Calculated properties

## BaHBr (space group P4/nmm)
r2SCAN+rVV10 results
C11: 63.2 GPa
C12: 22.9 GPa
C13: 25.1 GPa
C33: 43.2 GPa
C44: 19.7 GPa
C66: 25.3 GPa

## RbIn(SeO₃)₂ (space group Pnma)
r2SCAN results
C11: 54.7 GPa
C12: 32.1 GPa
C13: 22.7 GPa
C22: 133 GPa
C23: 23.2 GPa
C33: 31.8 GPa

## C₂₆H₂₆O₈ (space group P1̄)
r2SCAN+rVV10 results
C45: -1.7 GPa
C46: 3.0 GPa
C56: 0.4 GPa

## CaNi₂O₃(O₂) (space group Pmmn)
r2SCAN+U results
C11: 259 GPa
C12: 62.5 GPa
C13: 80.8 GPa
C22: 178 GPa
C23: 42.5 GPa
C33: 133 GPa

## Ca₃(SeO₄)(TeO₃)₂ (space group P2₁)
r2SCAN results
C11: 54.7 GPa
C12: 21.6 GPa
C13: 35.5 GPa
C22: 114 GPa
C23: 38.2 GPa
C33: 99.7 GPa

## HgBeTe₂ (space group Pna2₁)
r2SCAN+rVV10 and r2SCAN results
C44: 20.5 GPa
C55: 19.8 GPa
C66: 24.0 GPa

## Ni3Te2 (space group P21/m)
r2SCAN results
C11: 126 GPa
C12: 54.9 GPa
C13: 54.2 GPa
C22: 145 GPa
C23: 43.9 GPa
C33: 134 GPa

## MgIr2In (space group Fm-3m)
r2SCAN results
C11: 269 GPa
C12: 143 GPa
C44: 117 GPa

## Y2Ti2O7 (space group Cmc21)
r2SCAN results
C11: 282 GPa
C12: 121 GPa
C13: 174 GPa
C22: 226 GPa
C23: 95.8 GPa
C33: 193 GPa

## AgCuF₃ (space group P2₁/c)
r2SCAN results
C44: 15.2 GPa
C55: 19.4 GPa
C66: 8.9 GPa
C15: -3.9 GPa
C25: -2.0 GPa
C35: -3.4 GPa

## Ta3NbGe2C2 (space group P3m1)
r2SCAN results
C11: 318 GPa
C12: 158 GPa
C13: 173 GPa
C33: 335 GPa
C44: 189 GPa
C14: 0.3 GPa

## Y6Al2C (space group Fm-3m)
r2SCAN results
C11: 113 GPa
C12: 35.6 GPa
C44: 50.8 GPa

## La₈GeP₅ (space group I4̄)
r2SCAN+rVV10 results
C16: 0.8 GPa

## Sr₂AuSi₃ (space group Fmmm)
r2SCAN results
C44: 38.5 GPa
C55: 70.3 GPa
C66: 38.2 GPa

## Nb5Ge3 (space group I4/mcm)
r2SCAN results
C11: 366 GPa
C12: 102 GPa
C13: 123 GPa
C33: 315 GPa
C44: 115 GPa
C66: 107 GPa

## piemontite (Ca₂MnAl₂Si₃O₁₂(OH))
r2SCAN+U results
C46: 7.0 GPa

## Sr₂MgUO₆ (space group P2₁/c)
r2SCAN results
C11: 204 GPa
C12: 80.8 GPa
C13: 92.2 GPa
C22: 185 GPa
C23: 81.1 GPa
C33: 189 GPa

## CaSn(H₂PO₂)₆ (space group R3̄)
r2SCAN+rVV10 results
C15: 2.8 GPa

## Cu(NH₃)₂CO₃ (space group P2₁/c)
r2SCAN+rVV10 results
C11: 49.5 GPa
C12: 22.8 GPa
C13: 22.2 GPa
C22: 51.0 GPa
C23: 24.5 GPa
C33: 40.9 GPa

## Ni₅InSe (space group P4/mmm)
r2SCAN results
C11: 213 GPa
C12: 145 GPa
C13: 139 GPa
C33: 201 GPa
C44: 62.5 GPa
C66: 68.7 GPa

## BaSrMgP₂ (space group Cmc2₁)
r2SCAN+rVV10 results
C44: 23.6 GPa
C55: 34.6 GPa
C66: 27.8 GPa

## VCo₇ (space group Fm3̄m)
r2SCAN results
C11: 252 GPa
C12: 143 GPa
C44: 161 GPa

## NaCu(IO₃)₃ (space group P1̄)
r2SCAN results
C11: 43.5 GPa
C12: 16.3 GPa
C13: 24.5 GPa
C22: 48.3 GPa
C23: 28.1 GPa
C33: 65.9 GPa

## ordered TiVGe₀.₅Si₀.₅ (space group P4mm)
r2SCAN results
remark: elastically unstable
C11: 184 GPa
C12: 203 GPa
C13: 91.6 GPa
C33: 350 GPa
C44: 98.5 GPa
C66: 160 GPa